Computed values

BaS₃ [P4bm, No. 100] by HSEsol => M_tot 0.00 μB per formula unit